Computed values

formula & symmetry & method & result \\
\hline
orthorhombic F$_{4}$MnPd & Pnc2 & r²SCAN+U & unit cell volume (Z = 2) 160.3 Å³ \\
tetragonal Al$_{2}$Au$_{2}$Th & I4/mmm & PBEsol & unit cell volume 200.0 Å³; number of atoms in the cell 10; volume per atom 20.00 Å³ \\
rutile-type magnesium hydride & - & PET-MAD-S 1.6+D3(BJ) (machine-learned potential) & unit cell volume 58.72 Å³; number of atoms in the cell 6; volume per atom 9.787 Å³ \\
RbAlTiO4 & P63 & r²SCAN & unit cell volume 239.3 Å³; number of formula units Z 2 \\
hexagonal AlHfZr & P6$_{3}$/mmc & r²SCAN & unit cell volume (Z = 2) 120.9 Å³ \\
tetragonal AlCd$_{2}$CuSe$_{4}$ & I$\bar{4}$ & r²SCAN & unit cell volume (Z = 2) 399.9 Å³; volume per atom 24.99 Å³ \\
orthorhombic CuRbS$_{3}$Zr & Cmcm & r²SCAN & unit cell volume (Z = 4) 545.8 Å³ \\
orthorhombic TaTe$_{4}$W & Cmm2 & rev-vdW-DF2 & unit cell volume 317.2 Å³; number of atoms in the cell 12 \\
triclinic B$_{12}$Cu$_{6}$O$_{25}$ & P1 & r²SCAN+U & unit cell volume 380.1 Å³; number of formula units Z 1 \\
cubic Li$_{2}$Y & Fd$\bar{3}$m & LDA & unit cell volume 522.3 Å³; number of atoms in the cell 24 \\
LiLaBi2 & P4/nmm & PBEsol & unit cell volume (Z = 2) 218.6 Å³ \\
monoclinic AuCs$_{6}$F$_{2}$H$_{3}$ & C2/m & r²SCAN+rVV10 & unit cell volume 757.4 Å³; number of atoms in the cell 24 \\
SiSn & P63mc & LDA & unit cell volume 106.8 Å³; number of atoms in the cell 4 \\
orthorhombic BMgY & Cmcm & r²SCAN & unit cell volume 232.2 Å³; number of formula units Z 4; volume per atom 19.35 Å³ \\
tetragonal AlCuNbRh & P4mm & OFR2 & unit cell volume 55.99 Å³; number of formula units Z 1 \\
orthorhombic As$_{4}$InSiZn$_{2}$ & Fmm2 & PBEsol & unit cell volume (Z = 4) 736.1 Å³ \\